Computed values

According to r2SCAN+rVV10, triclinic NbI3BrCl (space group P-1, No. 2) has a cell volume (Z = 2) of 417.2 Å³ and a volume per atom of 34.77 Å³.